First-principles data

HSE06 + spin-orbit coupling gives electrons in SrTiGeO5 (space group P21/c) a max. power factor/τ (Seebeck magnitude ≥ 100 μV/K, T = 300 K) of 8.2 ×10¹⁰ W/(m K² s).
HSE06 + spin-orbit coupling gives holes in ordered AgInTe1.5S0.5 (space group C2) a max. power factor/τ (Seebeck magnitude ≥ 100 μV/K, T = 300 K) of 5.2 ×10¹⁰ W/(m K² s).
r2SCAN + spin-orbit coupling gives holes in Ag2HgSnSe3S (space group Cm) (remark: The undoped crystal's own electrons and holes change the coefficient by 10 μV/K or more up to 10¹⁸ per cm³ at 300 K, up to 10¹⁹ at 600 K and up to 10²⁰ at 900 K, and the second set's often at heavier doping and lower temperature too. Those values, of which some even have their sign reversed, hang on the gap, and on giving electrons and holes the same relaxation time. r2SCAN usually makes a gap too narrow. HSE06 gives these bands a gap of 0.57 eV) a (S²σ/τ)_max at T = 300 K of 15 ×10¹⁰ W/(m K² s), a (S²σ/τ)_max at T = 600 K of 44 ×10¹⁰ W/(m K² s) and a (S²σ/τ)_max at T = 900 K of 68 ×10¹⁰ W/(m K² s).
HSE06 + spin-orbit coupling predicts that holes in Nb2Co2GaSb (space group I-42d) has a max. power factor/τ (Seebeck magnitude ≥ 100 μV/K, T = 300 K) of 7.5 ×10¹⁰ W/(m K² s).